Calculated properties

compound & symmetry & case & functional & result \\
\hline
C16H18O6 & P-1 & - & r2SCAN+rVV10 & distance to the next valence band 0.46 eV \\
Sn6Au3La2 & I4mm & - & r2SCAN & electrons per atom (filled shells, La 5d) 2.2; band centre from the Fermi level (filled shells, La 5d) -2.42 eV; electrons per atom (filled shells, La 4f) 0.2; band centre from the Fermi level (filled shells, La 4f) -1.61 eV; electrons per atom (filled shells, Au 5d) 9.6; band centre from the Fermi level (filled shells, Au 5d) -5.13 eV \\
F & R-3m & under 2 GPa pressure & rVV10 & lowest optical phonon at the zone centre (negative if imaginary) 64.66 cm⁻¹ \\
CdLaSr & I4/mmm & - & r2SCAN, with independent particles & film's extinction coefficient k at 193 nm 1.53; film's refractive index n at 193 nm 0.84; thickness for an optical density of 3 at 193 nm 75 nm \\